Simulation summary

## Ca3AsF3 (P21/m)
DFT (PBEsol) results
remark: doubtful
hole mass (harmonic mean over directions): 0.802 m_e

## RuCuGa2 (Fm-3m)
DFT (PBEsol) results
elastic constant C44: 77.62 GPa
Poisson's ratio (Hill average): 0.431

## K4AuI3 (Cmmm, orthorhombic)
r2SCAN+rVV10 results
distance to the next valence band: 0.52 eV

## Cu(111) on Ta-ended TaN(10−11) (tungsten carbide structure)
r2SCAN+rVV10 results
work of separation: 3.65 J/m²
work of adhesion (at most twice the metal's surface energy): 3.65 J/m²
contact angle: 13.9 degrees
spacing: 2.28 Å

## GaAlN2 (P3m1), at 9 GPa
DFT (PBEsol) results
lattice constant a: 3.103 Å
lattice constant c: 5.022 Å
density: 4.945 g/cm³
mean distance to the nearest neighbour: 1.882 Å
shortest distance from Al to its first shell of neighbours: 1.872 Å
longest distance from Al to its first shell of neighbours: 1.879 Å

## S in place of Si at the interface of NiSi(212) on Si(001), 0.56×10¹⁴ per cm²
DFT (r2SCAN) results
remark: an idealized interface; this method failed its lab check
shift of the electron barrier (doped less clean): -0.09 eV

## (0001) BaSr3Cu4 surface (P3m1, trigonal), top layer Ba, then 2 Cu and, on the other side, top layer Sr, then 2 Cu, Sr and Sr
r2SCAN+rVV10 results
mean surface energy: 0.37 J/m²
cleavage energy: 45.9 meV/Å²
mean tensile surface stress averaged over directions: -0.2 N/m

## BeGeAsP (I212121), at 300 K
DFT (r2SCAN) results
median free path (heat carriers): 370 nm
median speed (heat carriers): 3.2 km/s
median lifetime (heat carriers): 100 ps

## Y10IrAl3 (P63/mmc), (0001) surface, ending in half a plane of Y over 3 Y
DFT (r2SCAN) results
outer atoms move out from slab middle (Y): -0.21 Å

## Ta2VMn (P4/mmm, tetragonal)
DFT (r2SCAN) results
formation energy: 0.0 eV/atom

## BaAl3Br12 (R3c)
r2SCAN+rVV10 results
quadrupole coupling size (Al): 3.60 MHz
highest NQR line (Al): 1.06 MHz

## Cs2SeBr2F4 (I4/mmm, tetragonal)
r2SCAN+rVV10 results
calculated least direct gap: 1.83 eV

## Am2ON (R-3m, rhombohedral)
DFT (r2SCAN) results
reflectance (450 nm): 25 %
reflectance (550 nm): 32 %
reflectance (633 nm): 27 %
reflectance (650 nm): 28 %

## CrTi3Te6 (R-3, rhombohedral)
r2SCAN+SOC results
orbital moments (spins along a, Cr): 0.034 μB

## GeTa2O6 (Cc, monoclinic)
DFT (r2SCAN) results
elastic constant (C46): 14.6 GPa

## Ta2Rh5Ga (Pbam, orthorhombic)
DFT (r2SCAN) results
interband ε2 (0.5 eV): 38
interband ε2 (0.75 eV): 38
interband ε2 (1 eV): 36
interband ε2 (1.25 eV): 29
interband ε2 (1.5 eV): 29
interband ε2 (2 eV): 28